Calculated properties

thallium(I) orthoborate (P63/m)
functional: DFT (r2SCAN)
bulk modulus K: 26 GPa

MgAgAs-type ErPdSb
functional: optB86b-vdW
bulk modulus K: 99 GPa

Sc2InSe (R-3m)
functional: DFT-PBEsol
bulk modulus K: 76 GPa

La2Ni4ZnGe3 (P-4m2)
functional: DFT (r2SCAN)
bulk modulus K: 118 GPa